Computed values

When SiAsSe₃ (R3̄) is calculated with HSE06+D3, the heat of formation is -0.3 eV per atom.

When Ni₃RuPt (P1̄) is calculated with r²SCAN, the heat of formation is 0.0 eV per atom.

We ran r²SCAN+rVV10 on C₈H₁₄N₂O₇ (P1̄) and found that its heat of formation is -0.6 eV per atom.

We ran r²SCAN+rVV10 on RbSnSbI₆ (P312) and found that its heat of formation is -0.7 eV per atom.

When CsSmO₂ (P6₃/mmc) is calculated with r²SCAN, the heat of formation is -2.8 eV per atom.

We ran r²SCAN+U on BaV₄O₁₁ (Cmc2₁) and found that its heat of formation is -2.4 eV per atom.

We ran GGA-PBEsol on Hg4STe3 (Pmm2) and found that its heat of formation is -0.1 eV per atom.

When Li₃Rh₂Ga₃ (R3m) is calculated with r²SCAN, the heat of formation is -0.6 eV per atom.

When chalcopyrite copper gallium sulfide (I4̄2d) is calculated with r²SCANh, the heat of formation is -0.8 eV per atom.

We ran r²SCAN on ThMn₄Al₈ (I4/mmm) and found that its heat of formation is -0.3 eV per atom.

We ran r²SCAN+rVV10 on La4PTe3 (R-3m) and found that its heat of formation is -1.9 eV per atom.

We ran r²SCAN on MnFe3B4 (Pmm2) and found that its heat of formation is -0.3 eV per atom.